Q: What does DFT-r2SCAN give for inverse Heusler Fe2CoSi [F-43m]?
A: The volume per atom is 10.8 Å³ per atom.

Task: estimate the DFT-PBEsol result for silver zinc tin sulfide [P-42c].
Answer: volume per atom 22.3 Å³ per atom

Task: estimate the vdW-DF3-opt2 result for Zr4CuRh [P4/mmm].
Answer: volume per atom 19.1 Å³ per atom

Q: What does DFT-r2SCAN give for NaLi2(NH)(NH2) [Pm]?
A: The volume per atom is 8.9 Å³ per atom.